DFT results

Compound & Space group & Functional & Energy above hull [meV/atom] & Cohesive energy [eV/atom] & States at Fermi level [per eV per atom] & Unenhanced Sommerfeld coefficient [mJ/(mol K²)] & Density [g/cm³] & Formation energy with spin-orbit coupling [eV/atom] \\
\hline
Mo$_2$NiIr & Pmm2 & r2SCAN meta-GGA & 34 & 5.91 & 0.68 & 6.44 & 13.19 & -0.155 \\